Calculated properties

We ran r2SCAN+rVV10 on BaHgUBr6 (P-31c, #163) and found that its average partial charge on barium by Bader partitioning is 1.59 e, its average partial charge on mercury by Bader partitioning is 0.03 e, its average partial charge on uranium by Bader partitioning is 2.21 e and its average partial charge on bromine by Bader partitioning is -0.64 e.
We ran r2SCAN+U on Co2Mn3Ti(PO4)6 (P1, #1) and found that its average partial charge on cobalt by Bader partitioning is 1.52 e, its average partial charge on manganese by Bader partitioning is 2.04 e, its average partial charge on titanium by Bader partitioning is 2.49 e, its average partial charge on phosphorus by Bader partitioning is 3.90 e and its average partial charge on oxygen by Bader partitioning is -1.46 e.